DFT results

compound & symmetry & theory & result \\
\hline
Zr5Au3B & P63/mcm & r²SCAN & heat of formation -0.62 eV per atom \\
BaHgBr₄ & I4₁/a & HSE & theoretical direct gap Eg^dir 3.49 eV; theoretical Eg (with SOC) 3.33 eV; theoretical spin-orbit-corrected direct band-gap energy 3.33 eV \\
LaMgAl & P6₃mc & r²SCAN & size of the Mg NMR quadrupolar coupling CQ 7.95 MHz; max. NQR freq. (Mg) 2.38 MHz; principal component of the electric field gradient at the aluminum site 1.11 ×10²¹ V/m²; Al-site field-gradient asymmetry parameter 0.00; size of the Al NMR quadrupolar coupling CQ 3.94 MHz; max. NQR freq. (Al) 1.18 MHz \\
Sr₂LuBiO₆ & P2₁/c & r²SCAN & bulk elastic modulus 135 GPa \\